DFT results

C14H24Si2 [C2/m, no. 12] was studied in HSE06+D3, where its conventional cell volume (Z = 2) equals 781.9 Å³ and its volume per atom equals 9.774 Å³.
Within r²SCAN+rVV10, Cs1 S10 Sn4 Y1 [P-1, no. 2] is found to have a unit-cell volume (Z = 2) of 873.3 Å³ and a volume per atom of 27.29 Å³.
γ-bismuth triborate was studied in r2SCAN, where its unit cell volume (Z = 4) equals 384.8 Å³.
Br5 Cl1 Cu6 [P31m, no. 157] was studied in PBE, where its cell volume equals 274.3 Å³, its number of atoms in the cell equals 12 and its volume per atom equals 22.86 Å³.
Ag6 In1 V1 [P4/mmm, no. 123] was studied in MACE-MPA-0 (machine-learned potential) (remark: not the ground state), where its cell volume V equals 146.0 Å³ and its number of formula units Z equals 1.
Ti4CuAl11 [I4/mmm] was studied in r2SCAN, where its conventional cell volume equals 485.1 Å³, its number of atoms in the cell equals 32 and its volume per atom equals 15.16 Å³.
Fe1 Hf3 Sc2 [P63/mmc, no. 194] was studied in SOGGA, where its unit-cell volume (Z = 2) equals 240.7 Å³.
C2 Ti1 Zr1 [C2/m, no. 12] was studied in LDA, where its volume of the conventional unit cell equals 177.4 Å³, its number of formula units Z equals 4 and its volume per atom equals 11.09 Å³.
C4 Hf1 Ti3 [Pm-3m, no. 221] was studied in LDA, where its unit cell volume equals 82.34 Å³ and its number of formula units Z equals 1.
Ca3 Nb2 O9 Sr1 [P-3m1, no. 164] was studied in SevenNet-0+D3(BJ) (machine-learned potential), where its cell volume V (15 atoms) equals 229.0 Å³.
Within MACE-MPA-0 (machine-learned potential), NaLaTi2O6 [I-42m] is found to have a volume of the conventional unit cell of 236.1 Å³, a number of atoms in the cell of 20 and a volume per atom of 11.80 Å³.
Fr2 P2 Pt1 [Cmcm, no. 63] was studied in r²SCAN+rVV10, where its conventional cell volume (20 atoms) equals 653.0 Å³.
Within PBEsol, NaCo(CO3)2 [R-3] is found to have a volume of the conventional unit cell (hexagonal axes) of 290.1 Å³, a number of formula units Z of 3 and a volume per atom of 9.670 Å³.
HfTiO4 [I-4m2] was studied in PBEsol, where its unit cell volume equals 150.8 Å³ and its number of atoms in the cell equals 12.
Al1 N4 Sc2 Y1 [I-4m2, no. 119] was studied in MACE-MPA-0+D3(BJ) (machine-learned potential), where its unit-cell volume (Z = 2) equals 183.0 Å³.
Within r²SCAN+D3(BJ), Ga1 Se1 Te1 Tl1 [P63mc, no. 186] is found to have a unit cell volume (Z = 2) of 243.1 Å³.